We ran r²SCAN+rVV10 on hexagonal BeO(11-20) on top of hexagonal Ti(10-10) (remark: an idealized interface; this method failed its lab check) and found that its inverse interface capacitance with relaxed ions is -1.2 m²/F and its added equivalent oxide thickness with relaxed ions is -0.4 Å.